compound  symmetry  case  functional  γ [mJ/(mol K²)]  observed
L12 TiIr3  Pm-3m  at 2 GPa  PBEsol+DMFT  6.892  -
CuNb₄Te₈  F4̄3m  -  PBEsol+DMFT  34.28  -
Al₄CuRu  C2/m  -  PBEsol+DMFT  3.294  -
GaNiAgSc  P6₃mc  -  PBEsol+DMFT  6.356  -
PdPt₂Ni₂Ru  P4/mmm  (001)-plane biaxial strain: +1%  PBEsol+DMFT  34.482  -
Ta2WRu  Fm-3m  -  PBEsol+DMFT  2.888  -
Ni₄PtHf  F4̄3m  shear strain of +2.25% between the [001] and [110] directions  PBEsol+DMFT  20.220  -
TiCuSb  I4/mmm  (001) surface, 13.4 Å film  PBEsol+DMFT  6.717  -
Sn₄Ti₆Hf  R3̄m  -  PBEsol+DMFT  37.66  -
NbTiPbBaO₆  I4/mmm  3 GPa  PBEsol+DMFT  8.19  -
LaNi2Sn  R-3m  -  PBEsol+DMFT  10.960  -
NbC  Cmcm  -  PBEsol+DMFT  1.762  NbC (Fm-3m): Sommerfeld coefficient = 2.6 mJ/(mol K²) (low-temperature specific heat)
ReVS4  R3m  -  PBEsol+DMFT  18.816  -
NiLa  Cmcm  -  PBEsol+DMFT  4.114  Sommerfeld coefficient = 5 mJ/(mol K²)
Ni2Cu  P-3m1  +1.5% biaxial strain in the (0001) plane, other dimensions held  PBEsol+DMFT  43.89  -
Cr₃NbC₄  Pm3̄m  -  PBEsol+DMFT  40.904  -
InNi₂PdSb  P3m1  -  PBEsol+DMFT  8.070  -
Ni₃RhSe₈  P3̄m1  -  PBEsol+DMFT  11.16  -
AuCo₄Ti  F4̄3m  -  PBEsol+DMFT  80.82  -
Nb2Ir2In  P4/mbm  -  PBEsol+DMFT  6.625  -
CoPdNi4  C2/m  -1.5% uniaxial strain along [100]  PBEsol+DMFT  161.88  -
NiZr₃O  Cmcm  (001)-plane biaxial strain: -1%  PBEsol+DMFT  8.300  -
AuFe₄Mo  F4̄3m  -  PBEsol+DMFT  84.18  -
YTiO  P4/nmm  -  PBEsol+DMFT  9.537  -